| formula | symmetry | functional | electron Fröhlich coupling constant α | Fröhlich polaron binding energy for electrons [meV] | ⟨ħω_LO⟩ [meV] | high-frequency relative permittivity used in polaron modelling | static dielectric constant ε$_{0}$ in the Fröhlich polaron model |
|---|---|---|---|---|---|---|---|
| kyawthuite (BiSbO4) | C2/c | r2SCAN meta-GGA | 2.37 | 144.2 | 58 | 4.95 | 19.8 |